Simulation summary

[BEEF-vdW] Rb2CuCl4 (space group Cmce): net magnetic moment = 1.00 μB/formula unit
[DFT-PBE] Li2CuSi (space group F-43m): total magnetic moment = 0.00 μB per formula unit
[r²SCAN+U] triclinic CoFe3V2O10 (space group P1): magnetic moment = 0.00 μB/formula unit
[HSE06+D3] rhombohedral Ca4Bi2S7 (space group R-3m): total magnetic moment = 0.00 μB per formula unit